First-principles data

r2SCAN+rVV10 with HSE06 band edges predicts that N on S's site in beta-HgS in F-43m has an unpaired electron count at charge +3 of 2 and an unpaired electron count at charge +2 of 1.
r2SCAN+rVV10 with HSE06 band edges predicts that a barium vacancy defect in CaAl2Si2-type BaMg2As2 (remark: further charges may be stable) has an unpaired electron count at charge -1 of 1 and an unpaired electron count at charge -2 of 0.00.
r2SCAN with HSE06 band edges gives lithium at the magnesium position in magnesium boron nitride (Mg3BN3) in P4/mmm, #123 (2h position, fractional coordinates 0.5, 0.5, 0.26) (remark: further charges may be stable) an unpaired electron count at charge 0 of 1 and an unpaired electron count at charge -1 of 0.00.
r2SCAN with HSE06 band edges gives sulfur at the oxygen position in calcium diselenite (CaSe2O5) in Pbca, #61 (8c lattice site at (0.24, 0.13, 0.77) in reduced coordinates) (remark: further charges may be stable) an unpaired electron count at charge +2 of 0.00, an unpaired electron count at charge +1 of 1 and an unpaired electron count at charge 0 of 0.00.
r2SCAN+rVV10 with HSE06 band edges gives S vacancy in Sn2TeS3 in C2/m (site 8j at 0.22 0.25 0.67) (remark: further charges may be stable) an unpaired electron count at charge +2 of 0.00, an unpaired electron count at charge +1 of 1 and an unpaired electron count at charge 0 of 0.00.
r2SCAN with HSE06 band edges predicts that a magnesium interstitial in Mg6SeS5 in C2/m, #12 (remark: further charges may be stable) has an unpaired electron count at charge +2 of 0.00 and an unpaired electron count at charge +1 of 1.
r2SCAN+rVV10 with HSE06 band edges predicts that a magnesium vacancy defect in MgZnSe2 (magnesium zinc selenide) in I-42d, #122 (remark: further charges may be stable) has an unpaired electron count at charge +2 of 0.00, an unpaired electron count at charge -1 of 1 and an unpaired electron count at charge -2 of 0.00.
r2SCAN+rVV10 with HSE06 band edges gives Sn on As's site in orpiment (As2S3) in P21/c (site 4e at 0.38 0.18 0.01) an unpaired electron count at charge +1 of 0.00, an unpaired electron count at charge 0 of 1 and an unpaired electron count at charge -1 of 0.00.
r2SCAN with HSE06 band edges predicts that Mg on Sc's site in ScAlO3 perovskite in Pnma (remark: further charges may be stable) has an unpaired electron count at charge 0 of 1 and an unpaired electron count at charge -1 of 0.00.
r2SCAN+rVV10 with HSE06 band edges gives Mn on La's site in SrLaSbTe in R3m (remark: further charges may be stable) an unpaired electron count at charge +1 of 3, an unpaired electron count at charge 0 of 4 and an unpaired electron count at charge -1 of 5.
r2SCAN with HSE06 band edges gives a hydrogen interstitial in Mg3ZnO4 (magnesium zinc oxide) in Cm, #8 an unpaired electron count at charge +1 of 0.00, an unpaired electron count at charge 0 of 1 and an unpaired electron count at charge -1 of 0.00.
r2SCAN with HSE06 band edges predicts that a lanthanum vacancy defect in double perovskite La2MgGeO6 has an unpaired electron count at charge +3 of 0.00, an unpaired electron count at charge +1 of 0.00, an unpaired electron count at charge -2 of 1 and an unpaired electron count at charge -3 of 0.00.